Compound	Symmetry	Method	Harmonic heat capacity at 298 K by r2SCAN [J/(mol K)]
orthorhombic potassium zirconate (K2ZrO3)	Cmc21, No. 36	r2SCAN+rVV10, harmonic, at constant volume	125.4
rhombohedral AlB3C3	R-3c, No. 167	r2SCAN, harmonic, at constant volume	82.6